Within r2SCAN, Y3RhIr2Zn2Sn (space group Amm2, No. 38) is found to have a perceptual lightness L* of 77, a CIELAB a* of 2, a b* of -1 and a chroma C* of 2.

Within r2SCAN, the (001) surface of RuMo2S4 (space group P-1) (ending in S over S and Ru, from the bulk band edges) is found to have a surface electron affinity χ of 4.92 eV.